Simulation summary

[r2SCAN + spin-orbit coupling] Ba2Mg2P3 (C2/m) (remark: The undoped crystal's own electrons and holes change the coefficient by 10 μV/K or more up to 10¹⁸ per cm³ at 600 K and up to 10¹⁹ at 900 K, and the second set's often at heavier doping and lower temperature too. Those values, of which some even have their sign reversed, hang on the gap, and on giving electrons and holes the same relaxation time. r2SCAN usually makes a gap too narrow. HSE06 gives these bands a gap of 0.94 eV): intrinsic carrier concentration ni at T = 300 K = 4.6e+14 cm⁻³, intrinsic carrier concentration ni at T = 600 K = 4e+17 cm⁻³, intrinsic carrier concentration ni at T = 900 K = 4.8e+18 cm⁻³
[r2SCAN+rVV10, corrected for spin-orbit coupling] 1T-chromium ditelluride: formation enthalpy = -0.37 eV per atom
[r²SCAN] Y3Rh2Cd3 (P-62m): mass per unit volume = 7.49 g/cc, signed distance to the hull of all other phases (positive above) = 1 meV per atom, cohesive energy Ec = 3.91 eV per atom, DOS at the Fermi level = 0.82 per eV per atom
[r²SCAN] tetragonal Ir2CaAs2 (I4/mmm): mass per unit volume = 10.02 g/cc, cohesive energy Ec = 5.04 eV per atom, DOS at the Fermi level = 0.361 per eV per atom
[r²SCAN] LaYAu2 (P4/mmm): formation enthalpy = -0.85 eV per atom
[RPBE] orthorhombic TiGeSi (Cmcm), compare: mixture: RPBE equilibrium volume = 15.71 Å3/atom, RPBE formation energy = -0.444 eV per atom
[r²SCAN] monoclinic AlCrV (C2/m): energy offset ΔE to the next same-spin valence band = 0.00 eV
[r²SCAN] orthorhombic SrP8N14 (Cmcm): bandgap (r2SCAN, SOC not included) = 4.68 eV
[r2SCAN+U] triclinic Cr2Li2Si4O11 (P-1): first-neighbor distance r(Si–O) = 1.58 angstrom, first-neighbor distance r(Cr–O) = 1.98 angstrom, first-neighbor distance r(Li–O) = 1.99 angstrom
[r2SCAN+rVV10] Sb–Te–Se glass (53 at.% Sb, 26 at.% Te and 21 at.% Se) (remark: a learned potential made the glass; this method failed its lab check; its conductivities tend to be low): thermal conductivity (Allen-Feldman, 600 K) = 0.168 W/(m·K)
[PBEsol] trigonal SnAgSb (P3m1): average volume per atom = 24.5 Å3/atom
[r2SCAN+rVV10] trigonal Bi2Sr5Te2S6 (P-3m1): compression modulus = 41 GPa
[SevenNet-l3i5 (machine-learned potential)] monoclinic Nb2MoSi3Ge3 (C2): minimum optical phonon frequency ω_min at the Γ point (imaginary modes negative) = 109.9 cm⁻¹
[r2SCAN+rVV10 with HSE06 band edges] F-43m GaN(110) on Pna21 BeSiN2(010): barrier height for holes going from the film to the substrate = 0.964 eV, barrier height for electrons going from the substrate to the film = -2.53 eV
[r²SCAN] tetragonal Pd4MgSc5 (P4/mmm): Fermi-level DOS projected onto Sc 3d orbitals (per eV per Sc atom) = 0.80, Fermi-level DOS projected onto Pd 4d orbitals (per eV per Pd atom) = 0.21
[r2SCAN + spin-orbit coupling] monoclinic MnCo4S8 (C2/m): magnetic anisotropy energy density = 0.068 MJ/m³, E_MAE = 0.086 meV per magnetic atom, spin magnetization μ₀M = 0.19 T
[r2SCAN shifted to the HSE06 gap] monoclinic strontium magnesium molybdenum oxide (C2/m): E_onset (direct absorption, α = 1/μm) = 3.81 eV, calculated absorption onset energy minus bandgap = 0.27 eV, E_onset (direct absorption, α = 10/μm) = 4.16 eV, direct absorption coefficient at 589 nm = 0.00 per μm, ideal PCE at 0.5 μm absorber thickness (direct transitions only) = 0.4 %
[r²SCAN] hexagonal Ni5Mn (P-62m), under biaxial strain of -1.5% in the (0001) plane: density of states within about 0.2 eV of the Fermi energy = 0.950 states/eV per atom, degree of spin polarisation around EF = -68.36 %, largest atomic spin magnetic moment = 3.541 μ_B
[r2SCAN+rVV10] tetragonal In2CuAsTe2 (I-4m2), temp. 600 K: 50% thermal conductivity accumulation frequency at 100 nm grain size = 45 cm⁻¹, 90% thermal conductivity accumulation frequency at 100 nm grain size = 87 cm⁻¹
[r²SCAN] EuIr2Ga8 (Pbam): formation enthalpy = -0.51 eV per atom
[r²SCAN] monoclinic Sn2Pb2SeTe3 (C2/m): average volume per atom = 32.2 Å3/atom
[r2SCAN+rVV10] BaZr2Se4 (Cmcm): real part of the dielectric constant at a wavelength of 633 nm = 6.6, optical dielectric constant (imaginary part, 633 nm) = 7.5
[r2SCAN+rVV10 with HSE06 band edges] tetragonal Ga2AgAsSe2 (I-4m2), As_Se (remark: further charges may be stable): (0/1-) thermodynamic transition level above the valence band edge = 0.84 eV, (0/1-) thermodynamic transition level below the conduction band edge = 0.07 eV
[r²SCAN] tetragonal SnPd9Ti2 (P4/mmm): average partial charge on titanium by Bader partitioning = 1.59 e, average partial charge on palladium by Bader partitioning = -0.45 e, average partial charge on tin by Bader partitioning = 0.83 e